First-principles data

| Crystal | Symmetry | Case | Functional | Result |
|---|---|---|---|---|
| L21 GaFeCo2 | - | - | GGA-PBEsol | ρ_ph(300 K) along the most conductive axis 6.09 μΩ·cm; mean spin polarisation of the phonon-limited current 89 %; magnitude of the average transport spin polarization (electron–phonon scattering only) 89 %; max. current spin polarization P_max over all directions (e–ph scattering only) 89 % |
| Zr5Tm | #189 | - | r2SCAN meta-GGA | ρ_ph(300 K) along the most conductive axis 45.46 μΩ·cm |
| Sc4GeS3 | #139 | - | r2SCAN meta-GGA | ρ_ph(300 K) along the most conductive axis 21.36 μΩ·cm |
| α-Zr | - | spin-orbit: if heavy | r2SCAN meta-GGA | ρ_ph(300 K) along the most conductive axis 37.97 μΩ·cm; ratio of the largest to the smallest principal resistivity 1.17; phonon-limited resistivity at 77 K from the Ziman formula (r2SCAN, including any spin-orbit correction) 7.96 μΩ·cm; d ln ρ_e-ph/dT at T = 300 K (r2SCAN, SOC-corrected where applicable) 0.350 % per K; electron Drude lifetime τ_D at T = 300 K from r2SCAN, with spin–orbit correction if any 7.0 fs; ħω_p (r2SCAN, incl. any SOC correction) 4.06 eV |
| SrC3Br | #164 | spin-orbit: if heavy | r2SCAN meta-GGA | ρ_ph(300 K) along the most conductive axis 8.94 μΩ·cm; ratio of the largest to the smallest principal resistivity 537.67; phonon-limited resistivity at 77 K from the Ziman formula (r2SCAN, including any spin-orbit correction) 2.29 μΩ·cm; d ln ρ_e-ph/dT at T = 300 K (r2SCAN, SOC-corrected where applicable) 0.478 % per K; electron Drude lifetime τ_D at T = 300 K from r2SCAN, with spin–orbit correction if any 29.5 fs; ħω_p (r2SCAN, incl. any SOC correction) 3.52 eV |
| Rb2Zn2As2Br | I4/mmm | - | GGA-PBEsol | ρ_ph(300 K) along the most conductive axis 24.82 μΩ·cm; ratio of the largest to the smallest principal resistivity 649.90; ρ_ph(77 K) from Ziman's resistivity formula 7.55 μΩ·cm; temperature coefficient of the phonon-limited resistivity at 300 K 0.347 % per K; Drude scattering time τ at 300 K 12.7 fs; unscreened plasma energy ħω_p calculated with the PBEsol functional 3.22 eV |
| CrB-type VB | - | - | r2SCAN meta-GGA | ρ_ph(300 K) along the most conductive axis 8.86 μΩ·cm |